r²SCAN run on Ta₄AlC₃ MAX phase, at 300 K (remark: metallic, and in good metals electrons carry most of the heat; the lattice part leaves out scattering by electrons, so may be too high) finished: electronic thermal conductivity from the Wiedemann–Franz law at room temperature = 15 W m-1 K-1, lattice thermal conductivity κL = 37 W m-1 K-1, lattice thermal conductivity without isotope scattering = 38 W m-1 K-1, lattice thermal conductivity including grain-boundary scattering (100 nm grains) = 18 W m-1 K-1, lattice thermal diffusivity (D_lat) = 15 mm²/s, isochoric volumetric heat capacity = 2.50 MJ/(m³ K), heat-capacity-weighted anharmonic linewidth (% of frequency) = 0.31 [expt.: thermal conductivity = 38.4 W/(m K) (β, ceramic)]
r²SCAN run on Sc₄Mg₃Hf (P4/mmm) (remark: metallic, and in good metals electrons carry most of the heat) finished: electronic thermal conductivity from the Wiedemann–Franz law at room temperature = 16 W m-1 K-1, bulk/shear modulus ratio = 1.68, longitudinal wave speed cL = 5.13 km s⁻¹, sound velocity vT (shear mode) = 2.95 km s⁻¹, Debye velocity = 3.28 km s⁻¹, Debye characteristic temperature = 341 K, minimum phonon thermal conductivity = 0.75 W m-1 K-1
r²SCAN run on MgTiTa (P4/nmm) (remark: metallic, and in good metals electrons carry most of the heat) finished: electronic thermal conductivity from the Wiedemann–Franz law at room temperature = 15 W m-1 K-1, bulk/shear modulus ratio = 1.78, longitudinal wave speed cL = 4.50 km s⁻¹, sound velocity vT (shear mode) = 2.55 km s⁻¹, Debye velocity = 2.83 km s⁻¹, Debye characteristic temperature = 315 K, minimum phonon thermal conductivity = 0.74 W m-1 K-1
r²SCAN run on Nb₇B₄C₄ (Immm) (remark: metallic, and in good metals electrons carry most of the heat) finished: electronic thermal conductivity from the Wiedemann–Franz law at room temperature = 26 W m-1 K-1, bulk/shear modulus ratio = 1.47, longitudinal wave speed cL = 8.62 km s⁻¹, sound velocity vT (shear mode) = 5.15 km s⁻¹, Debye velocity = 5.70 km s⁻¹, Debye characteristic temperature = 765 K, minimum phonon thermal conductivity = 2.1 W m-1 K-1
r²SCAN run on Nb₄AuIn (Cmmm) (remark: metallic, and in good metals electrons carry most of the heat) finished: electronic thermal conductivity from the Wiedemann–Franz law at room temperature = 36 W m-1 K-1, bulk/shear modulus ratio = 2.63, longitudinal wave speed cL = 4.90 km s⁻¹, sound velocity vT (shear mode) = 2.46 km s⁻¹, Debye velocity = 2.76 km s⁻¹, Debye characteristic temperature = 312 K, minimum phonon thermal conductivity = 0.79 W m-1 K-1
r²SCAN run on V₃SnC₂ (P6₃/mmc) (remark: metallic, and in good metals electrons carry most of the heat) finished: electronic thermal conductivity from the Wiedemann–Franz law at room temperature = 18 W m-1 K-1, bulk/shear modulus ratio = 1.87, longitudinal wave speed cL = 6.88 km s⁻¹, sound velocity vT (shear mode) = 3.84 km s⁻¹, Debye velocity = 4.28 km s⁻¹, Debye characteristic temperature = 558 K, minimum phonon thermal conductivity = 1.6 W m-1 K-1
r²SCAN run on Sr2Ca6Ir (Fm-3m) (remark: metallic, and in good metals electrons carry most of the heat) finished: electronic thermal conductivity from the Wiedemann–Franz law at room temperature = 29 W m-1 K-1, bulk/shear modulus ratio = 1.72, longitudinal wave speed cL = 3.30 km s⁻¹, sound velocity vT (shear mode) = 1.89 km s⁻¹, Debye velocity = 2.10 km s⁻¹, Debye characteristic temperature = 180 K, minimum phonon thermal conductivity = 0.33 W m-1 K-1
r²SCAN run on NbWB₂ (Pmc2₁) (remark: metallic, and in good metals electrons carry most of the heat) finished: electronic thermal conductivity from the Wiedemann–Franz law at room temperature = 36 W m-1 K-1, bulk/shear modulus ratio = 1.60, longitudinal wave speed cL = 7.10 km s⁻¹, sound velocity vT (shear mode) = 4.15 km s⁻¹, Debye velocity = 4.60 km s⁻¹, Debye characteristic temperature = 619 K, minimum phonon thermal conductivity = 1.7 W m-1 K-1
r²SCAN run on AgAuIn₄ (P4/mmm) (remark: metallic, and in good metals electrons carry most of the heat) finished: electronic thermal conductivity from the Wiedemann–Franz law at room temperature = 83 W m-1 K-1, bulk/shear modulus ratio = 3.01, longitudinal wave speed cL = 3.15 km s⁻¹, sound velocity vT (shear mode) = 1.51 km s⁻¹, Debye velocity = 1.70 km s⁻¹, Debye characteristic temperature = 175 K, minimum phonon thermal conductivity = 0.41 W m-1 K-1
r²SCAN run on hexagonal C40 titanium disilicide, at 300 K (remark: metallic, and in good metals electrons carry most of the heat; the lattice part leaves out scattering by electrons, so may be too high) finished: electronic thermal conductivity from the Wiedemann–Franz law at room temperature = 54 W m-1 K-1, a-axis lattice thermal conductivity of a single 100 nm grain = 13 W m-1 K-1, lattice thermal conductivity along the b axis within a single 100 nm grain = 13 W m-1 K-1, lattice thermal conductivity κL of an individual 100 nm crystallite along the c axis = 15 W m-1 K-1
r²SCAN run on TaV2C2 (R-3m) (remark: metallic, and in good metals electrons carry most of the heat) finished: electronic thermal conductivity from the Wiedemann–Franz law at room temperature = 42 W m-1 K-1, bulk/shear modulus ratio = 1.85, longitudinal wave speed cL = 6.87 km s⁻¹, sound velocity vT (shear mode) = 3.85 km s⁻¹, Debye velocity = 4.28 km s⁻¹, Debye characteristic temperature = 572 K, minimum phonon thermal conductivity = 1.6 W m-1 K-1
r²SCAN run on DyRuAsO (P4/nmm) (remark: metallic, and in good metals electrons carry most of the heat) finished: electronic thermal conductivity from the Wiedemann–Franz law at room temperature = 26 W m-1 K-1, bulk/shear modulus ratio = 2.21, longitudinal wave speed cL = 4.56 km s⁻¹, sound velocity vT (shear mode) = 2.42 km s⁻¹, Debye velocity = 2.70 km s⁻¹, Debye characteristic temperature = 318 K, minimum phonon thermal conductivity = 0.82 W m-1 K-1
r²SCAN run on MgCu2-type ZrW₂ (remark: metallic, and in good metals electrons carry most of the heat) finished: electronic thermal conductivity from the Wiedemann–Franz law at room temperature = 64 W m-1 K-1, bulk/shear modulus ratio = 2.39, longitudinal wave speed cL = 5.02 km s⁻¹, sound velocity vT (shear mode) = 2.60 km s⁻¹, Debye velocity = 2.91 km s⁻¹, Debye characteristic temperature = 328 K, minimum phonon thermal conductivity = 0.81 W m-1 K-1
r²SCAN run on LaCo₂GeB (I4mm) (remark: metallic, and in good metals electrons carry most of the heat) finished: electronic thermal conductivity from the Wiedemann–Franz law at room temperature = 21 W m-1 K-1, bulk/shear modulus ratio = 1.73, longitudinal wave speed cL = 5.39 km s⁻¹, sound velocity vT (shear mode) = 3.08 km s⁻¹, Debye velocity = 3.42 km s⁻¹, Debye characteristic temperature = 410 K, minimum phonon thermal conductivity = 1.0 W m-1 K-1
r²SCAN run on Zr₆AlN (R3̄) (remark: metallic, and in good metals electrons carry most of the heat) finished: electronic thermal conductivity from the Wiedemann–Franz law at room temperature = 8.7 W m-1 K-1, bulk/shear modulus ratio = 2.54, longitudinal wave speed cL = 5.30 km s⁻¹, sound velocity vT (shear mode) = 2.70 km s⁻¹, Debye velocity = 3.02 km s⁻¹, Debye characteristic temperature = 331 K, minimum phonon thermal conductivity = 0.81 W m-1 K-1
r²SCAN run on Y2NiPtC (P4/mmm) (remark: metallic, and in good metals electrons carry most of the heat) finished: electronic thermal conductivity from the Wiedemann–Franz law at room temperature = 30 W m-1 K-1, bulk/shear modulus ratio = 2.20, longitudinal wave speed cL = 4.97 km s⁻¹, sound velocity vT (shear mode) = 2.65 km s⁻¹, Debye velocity = 2.96 km s⁻¹, Debye characteristic temperature = 338 K, minimum phonon thermal conductivity = 0.84 W m-1 K-1
r²SCAN run on Ni2B (I4/mcm), at 300 K (remark: metallic, and in good metals electrons carry most of the heat; the lattice part leaves out scattering by electrons, so may be too high) finished: electronic thermal conductivity from the Wiedemann–Franz law at room temperature = 90 W m-1 K-1, lattice thermal conductivity κL in the a direction = 14 W m-1 K-1, b-axis lattice thermal conductivity = 14 W m-1 K-1, κph ∥ c = 15 W m-1 K-1 [expt.: thermal conductivity = 54.8 W/(m K)]
r²SCAN run on BaLaZn₂Ge₂ (P3̄m1) (remark: metallic, and in good metals electrons carry most of the heat) finished: electronic thermal conductivity from the Wiedemann–Franz law at room temperature = 6.5 W m-1 K-1, bulk/shear modulus ratio = 1.38, longitudinal wave speed cL = 4.39 km s⁻¹, sound velocity vT (shear mode) = 2.66 km s⁻¹, Debye velocity = 2.94 km s⁻¹, Debye characteristic temperature = 299 K, minimum phonon thermal conductivity = 0.63 W m-1 K-1
r²SCAN run on Pd15P2 (R-3) (remark: metallic, and in good metals electrons carry most of the heat) finished: electronic thermal conductivity from the Wiedemann–Franz law at room temperature = 38 W m-1 K-1, bulk/shear modulus ratio = 5.64, longitudinal wave speed cL = 4.30 km s⁻¹, sound velocity vT (shear mode) = 1.63 km s⁻¹, Debye velocity = 1.85 km s⁻¹, Debye characteristic temperature = 223 K, minimum phonon thermal conductivity = 0.69 W m-1 K-1
r²SCAN run on LaRh (P6₃/mmc) (remark: metallic, and in good metals electrons carry most of the heat) finished: electronic thermal conductivity from the Wiedemann–Franz law at room temperature = 33 W m-1 K-1, bulk/shear modulus ratio = 3.29, longitudinal wave speed cL = 3.83 km s⁻¹, sound velocity vT (shear mode) = 1.78 km s⁻¹, Debye velocity = 2.01 km s⁻¹, Debye characteristic temperature = 205 K, minimum phonon thermal conductivity = 0.48 W m-1 K-1
r²SCAN run on Hf2AlN MAX phase (P63/mmc) (remark: without scattering by electrons; metallic, and in good metals electrons carry most of the heat; the lattice part leaves out scattering by electrons, so may be too high) finished: electronic thermal conductivity from the Wiedemann–Franz law at room temperature = 40.00 W m-1 K-1, BTE-calculated LTC along the a axis at room temperature using r2SCAN = 28.08 W m-1 K-1, lattice thermal conductivity along the b axis at room temperature (BTE, r2SCAN) = 28.08 W m-1 K-1, κph ∥ c (300 K, BTE, r2SCAN) = 16.22 W m-1 K-1, r2SCAN-BTE orientationally averaged lattice thermal conductivity at room temperature in the isotopically pure limit = 25.09 W m-1 K-1, highest principal lattice thermal conductivity (LTC) at room temperature from an r2SCAN phonon BTE calculation = 28.08 W m-1 K-1
r²SCAN run on YRu2P2 (I4/mmm) (remark: metallic, and in good metals electrons carry most of the heat) finished: electronic thermal conductivity from the Wiedemann–Franz law at room temperature = 35 W m-1 K-1, bulk/shear modulus ratio = 1.59, longitudinal wave speed cL = 6.46 km s⁻¹, sound velocity vT (shear mode) = 3.77 km s⁻¹, Debye velocity = 4.19 km s⁻¹, Debye characteristic temperature = 499 K, minimum phonon thermal conductivity = 1.3 W m-1 K-1
r2SCAN+rVV10 run on La2SbTe (R-3m) (remark: metallic, and in good metals electrons carry most of the heat) finished: electronic thermal conductivity at room temperature from the Wiedemann–Franz law (r2SCAN) = 33 W m-1 K-1, bulk/shear modulus ratio = 1.86, longitudinal wave speed cL = 3.98 km s⁻¹, sound velocity vT (shear mode) = 2.23 km s⁻¹, Debye velocity = 2.48 km s⁻¹, Debye characteristic temperature = 227 K, minimum phonon thermal conductivity = 0.44 W m-1 K-1
r²SCAN run on HfNi₆Al (P4/mmm) (remark: metallic, and in good metals electrons carry most of the heat) finished: electronic thermal conductivity from the Wiedemann–Franz law at room temperature = 40 W m-1 K-1, bulk/shear modulus ratio = 2.13, longitudinal wave speed cL = 5.77 km s⁻¹, sound velocity vT (shear mode) = 3.10 km s⁻¹, Debye velocity = 3.46 km s⁻¹, Debye characteristic temperature = 453 K, minimum phonon thermal conductivity = 1.3 W m-1 K-1